With rev-vdW-DF2, we obtain for ReTe₈VW₂ (space group Imm2) a unit cell volume (24 atoms) of 604.1 Å³ and a volume per atom of 25.17 Å³. Calculations on Ca₃Ga₃NbO₁₄Si₂ (space group P321) with DFT (r2SCAN) yield a unit cell volume (23 atoms) of 282.7 Å³.